Calculated properties

Formula  Space group  Theory  Average volume per atom [Å³/atom]
Fe2Cu4Al5In3  C2  PET-OMat-S (machine-learned potential)  15.8
ZnInSnSe4  Imma  r2SCAN+rVV10  25.1